Compound	Space group	Theory	Unit cell volume (Z = 2) [Å³]
TaVO5	P2/m	PET-OMat-S (machine-learned potential)	186.4